Calculated properties

Formula  Symmetry  Method  Result
CoLi2GeO4  Pc, monoclinic  r2SCAN+U  energy offset ΔE to the next same-spin valence band 0.00 eV
Ba2Sr  Immm  DFT-r2SCAN  Drude plasma frequency 2.01 eV; √⟨v_F²⟩ 3.48 ×10⁵ m/s; ρ_0 × λ 44.2 ×10⁻¹⁶ Ω m²; ħω_p,min 1.83 eV; largest principal plasma frequency 2.14 eV; ρ × λ (best axis) 38.8 ×10⁻¹⁶ Ω m²
SrO2(001) on a MgF2(100) substrate  -  r2SCAN+rVV10  work of separation 0.25 J/m²; shortest nearest-neighbor distance across the interface 2.51 Å; interface dipole Δ -0.06 eV
AlPSe2S2  P1  r2SCAN+rVV10  elastic tensor component C44 31.3 GPa; elastic tensor component C55 30.8 GPa; elastic tensor component C66 15.4 GPa; elastic tensor component C14 2.0 GPa; elastic tensor component C15 -2.7 GPa; elastic tensor component C16 -1.7 GPa